Simulation summary

Task: estimate the DFT-r2SCAN result for a Ca4SiN4(001) slab [P21/c] (Ca-terminated, with N beneath).
Answer: surface formation energy 1.00 J m-2

Q: What does PET-OMAD-S (machine-learned potential) give for SnHfS2Se2 [C2]?
A: The volume per atom is 27.0 Å3/atom.

Q: What does DFT-r2SCAN give for Rb2CO3 [P21/c]?
A: The energy spacing of the two uppermost valence bands is 0.00 eV.

Q: What does DFT-r2SCAN give for a ZnGaAlO4(121) slab [Imma] (remark: may be polar)?
A: The surface formation energy is 1.73 J m-2.

Q: What does r2SCAN+U+rVV10 give for CaMnCl6 [C2]?
A: The E_exf is 10.7 meV/Å^2, the E_exfol/atom is 49 meV per atom, the monolayer ionization potential is 8.19 eV, the electron affinity E_EA of the free-standing monolayer is 6.56 eV and the monolayer total magnetic moment is 3 μB per formula unit.

Q: What does r2SCAN+rVV10 give for Mg3C4H4Cl6 [P-1]?
A: The density ρ is 2.22 g/cc, the energy above the lowest-energy combination of other phases is 52 meV per atom and the cohesive energy per atom is 4.35 eV per atom.

Q: What does DFT-r2SCAN give for Mg2Hg2STe3 [Pmm2]?
A: The lowest ω_opt(Γ) (< 0 if imaginary) is 16.97 cm⁻¹.

Task: estimate the DFT-r2SCAN result for ZrRhIn5 [P4/mmm].
Answer: Δ_SC 0.059 meV, λ_L 48 nm, coherence length 1900 nm, renormalized Sommerfeld coefficient γ_0(1 + λ_ep) 8.1 mJ/(K² mol of formula units), D(E_F) including both spins 0.34 per eV per atom and unscreened plasma frequency 4.9 eV